According to r2SCAN+rVV10, Pm-3m YB6(110) on P-3m1 La2O2S(01-11) has a minimum interfacial distance of 1.44 Å and an interfacial dipole energy of 2.64 eV. According to r2SCAN+rVV10, hexagonal InN(10-10) covered by cubic SrPd2(100) has a minimum interfacial distance of 2.40 Å and an interfacial dipole energy of -2.05 eV. According to r2SCAN+rVV10, hexagonal WC(10-10) covered by hexagonal WN(10-10) has a minimum interfacial distance of 2.14 Å. At the r2SCAN+rVV10 level, Pm-3m LaPb3(100) on Pnma Sb2S3(100) shows a minimum interfacial distance of 2.84 Å and an interfacial dipole energy of -1.20 eV. At the r2SCAN+rVV10 level, tetragonal NaMgAs(001) covered by hexagonal AuSn(10-11) shows a minimum interfacial distance of 2.51 Å and an interfacial dipole energy of 2.17 eV. According to r2SCAN+rVV10, cubic ZrO2(111) covered by bcc Nb(110) has a minimum interfacial distance of 2.19 Å and an interfacial dipole energy of 0.662 eV. At the r2SCAN+rVV10 level, P-62m TaN(11-20) on P42/mnm MgF2(100) shows a minimum interfacial distance of 2.05 Å. According to r2SCAN+rVV10, tetragonal K2MgH4(001) covered by orthorhombic PdGe(011) has a minimum interfacial distance of 1.62 Å and an interfacial dipole energy of 2.42 eV. At the r2SCAN+rVV10 level, cubic LaCd(100) covered by tetragonal NbAs(001) shows a minimum interfacial distance of 2.70 Å and a work function of the film minus that of the substrate of -0.155 eV. At the r2SCAN+rVV10 level, tetragonal ZnSnAs2(100) covered by tetragonal CdSnP2(100), lattice match 2 shows a minimum distance across the interface of 2.39 Å. At the r2SCAN+rVV10 level, orthorhombic Ca2SiO4(010) covered by cubic PdCu3(110) shows a minimum interfacial distance of 1.92 Å and an interfacial dipole energy of 1.90 eV. According to r2SCAN+rVV10, cubic BaO(100) covered by rock-salt PaAs(100) has a minimum interfacial distance of 2.21 Å and an interfacial dipole energy of 2.68 eV. At the r2SCAN+rVV10 level, monoclinic TaON(100) covered by cubic Sc4C3(100) shows a minimum interfacial distance of 1.96 Å. According to r2SCAN+rVV10, cubic Ge(100) covered by cubic BaO(100) has a minimum interfacial distance of 1.98 Å and an interfacial dipole energy of -3.67 eV. At the r2SCAN+rVV10 level, R-3c NdAlO3(10-14) on R3c BiAlO3(11-20) shows a minimum interfacial distance of 1.88 Å. According to r2SCAN+rVV10, rhombohedral YOF(0001) covered by orthorhombic MoP2(111) has a minimum interfacial distance of 2.21 Å and an interfacial dipole energy of 0.85 eV. At the r2SCAN+rVV10 level, rhombohedral RbNdSe2(10-14) covered by hexagonal NbN(10-10) shows a minimum interfacial distance of 2.95 Å and an interfacial dipole energy of 0.95 eV. According to r2SCAN+rVV10, Pm-3n Nb3Sn(110) on Pnnm FeAs2(010) has a minimum interfacial distance of 2.43 Å and an interfacial dipole energy of -1.25 eV. At the r2SCAN+rVV10 level, tetragonal BaTiO3(210) covered by tetragonal Ta2Ni(211) shows a minimum interfacial distance of 1.89 Å and an interfacial dipole energy of 1.32 eV. At the r2SCAN+rVV10 level, orthorhombic SrSi6N8(100) covered by tetragonal MoSi2(001) shows a minimum interfacial distance of 1.75 Å and an interfacial dipole energy of 0.03 eV. According to r2SCAN+rVV10, monoclinic ZrSe3(001) covered by AlB2-type YSi2(10-11) has a minimum interfacial distance of 2.45 Å and an interfacial dipole energy of -0.69 eV. According to r2SCAN+rVV10, Pm-3m BaNbO3(110) on I-42d CuInS2(110) has a minimum interfacial distance of 2.19 Å and an interfacial dipole energy of -2.80 eV. At the r2SCAN+rVV10 level, R-3c Al6Ge5(10-11) on P-3m1 ZrS2(0001) shows a minimum interfacial distance of 2.32 Å. At the r2SCAN+rVV10 level, tetragonal SnO(001) covered by antiperovskite Ti3InN(100) shows a minimum interfacial distance of 2.87 Å and an interfacial dipole energy of 0.37 eV. At the r2SCAN+rVV10 level, orthorhombic Sr2SnS4(100) covered by cubic LaS(100) shows a minimum interfacial distance of 2.78 Å and an interfacial dipole energy of -0.35 eV. At the r2SCAN+rVV10 level, chalcopyrite ZnSnSb2(100) covered by rhombohedral HgIn(11-20) shows a minimum interfacial distance of 2.71 Å and an interfacial dipole energy of -0.35 eV. According to r2SCAN+rVV10, spinel ZnCr2O4(100) covered by cubic ZnGa2O4(100) has a minimum interfacial distance of 1.96 Å and an interfacial dipole energy of 0.337 eV. At the r2SCAN+rVV10 level, zinc-blende BeTe(100) covered by L12 NbIr3(100), lattice match 2 shows a minimum interfacial distance of 2.40 Å and an interfacial dipole energy of -1.17 eV. According to r2SCAN+rVV10, tetragonal Ba2ZnN2(001) covered by CsCl-type TmTl(100) has a minimum interfacial distance of 2.10 Å. At the r2SCAN+rVV10 level, α-BiTaO4(010) covered by cubic Cu3TaS4(110) shows a minimum interfacial distance of 1.85 Å. At the r2SCAN+rVV10 level, Pm-3m Ni3Ge(111) on R-3m Sr3V2O8(0001) shows a minimum interfacial distance of 1.91 Å and an interfacial dipole energy of 2.68 eV. According to r2SCAN+rVV10, orthorhombic AgCuS(100) covered by tetragonal Hf2Ge(101) has a minimum interfacial distance of 2.46 Å and an interfacial dipole energy of -1.02 eV.